VP4O12 (C2/m, monoclinic); r²SCAN+U; magnetization M 0.06 Bohr magnetons per atom
C20H12N4NiS8 (P-1, triclinic); r²SCAN+rVV10; magnetization M 0.00 Bohr magnetons per atom
Fe3C (Pnma, orthorhombic); MVS; magnetization M 1.67 Bohr magnetons per atom; vs lab value: saturation moment per atom 1.2 μB (cementite, 291 K, average per Fe atom at 18 C)
MoRb2Br5Cl (Fmm2, orthorhombic); r²SCAN+U+rVV10; magnetization M 0.00 Bohr magnetons per atom
Cs2RuF2IBr3 (Fmm2); DFT-PBEsol; magnetization M 0.22 Bohr magnetons per atom
Mn2Ti3Hf (P4/mmm, tetragonal); DFT-r2SCAN; magnetization M 0.42 Bohr magnetons per atom
cubic FeCsO2; r²SCAN+U; magnetization M 0.00 Bohr magnetons per atom
WAl2O6 (P-31m, trigonal); DFT-r2SCAN; magnetization M 0.00 Bohr magnetons per atom
NiCaO3 (I4/mcm, tetragonal); r²SCAN+U; magnetization M 0.00 Bohr magnetons per atom
Ga2Mn6C (P4/mmm, tetragonal); DFT-r2SCAN; magnetization M 0.56 Bohr magnetons per atom
AlFeSr2O6 (P4/mmm, tetragonal); DFT-r2SCAN; magnetization M 0.37 Bohr magnetons per atom
NiTl2GeO5 (C2/m, monoclinic); r²SCAN+U (remark: the magnetic order is undecided); magnetization M 0.00 Bohr magnetons per atom
Sr4CoN3 (P-6m2); DFT-r2SCAN (remark: the magnetic order is undecided); magnetization M 0.01 Bohr magnetons per atom
NiCeNaS3 (Cmcm, orthorhombic); DFT-r2SCAN; magnetization M 0.00 Bohr magnetons per atom
CsFeCl3·2H2O (Pcca); r²SCAN+U; magnetization M 0.00 Bohr magnetons per atom
Am3NaI8 (R-3m, rhombohedral); r²SCAN+rVV10; magnetization M 1.67 Bohr magnetons per atom
Sr2Pt3O8 (C2/m); DFT-r2SCAN; magnetization M 0.00 Bohr magnetons per atom
MnPt7 (Fm-3m); DFT-r2SCAN; magnetization M 0.00 Bohr magnetons per atom
Sn3NiDy3 (Imm2, orthorhombic); DFT-r2SCAN (remark: 4f moments left out); magnetization M 0.00 Bohr magnetons per atom
Cs2Cu2USe4 (C2/m); r²SCAN+rVV10; magnetization M 0.00 Bohr magnetons per atom
Y2AgCuO4 (P-6m2); r²SCAN+rVV10; magnetization M 0.00 Bohr magnetons per atom
MnCuNaSe2 (Cm, monoclinic), biaxially strained by +1.6% in the (001) plane; vdW-DF-C09; magnetization M 0.00 Bohr magnetons per atom
Cs2SrC2O6 (R-3m, rhombohedral); DFT-HSE06; magnetization M 0.00 Bohr magnetons per atom
HgS (Pnma, orthorhombic); r²SCAN+rVV10; magnetization M 0.00 Bohr magnetons per atom
CeNaSiS4 (P21/m, monoclinic); DFT-r2SCAN; magnetization M 0.00 Bohr magnetons per atom
Na3OF (Pnma); DFT-r2SCAN; magnetization M 0.00 Bohr magnetons per atom
Al23KO34 (Amm2, orthorhombic); DFT-HSE06; magnetization M 0.00 Bohr magnetons per atom
CrMn4Al3 (P4/mmm); DFT-r2SCAN; magnetization M 0.00 Bohr magnetons per atom
LiNaKAs (R3m, rhombohedral); DFT-PBEsol; magnetization M 0.00 Bohr magnetons per atom
MgCo4Te4O12Cl2 (C2/c, monoclinic); r²SCAN+U+rVV10; magnetization M 0.00 Bohr magnetons per atom
BaTeO6S (P1, triclinic); DFT-r2SCAN; magnetization M 0.00 Bohr magnetons per atom
MgCrIr4Ga2 (P4/mmm); DFT-r2SCAN; magnetization M 0.00 Bohr magnetons per atom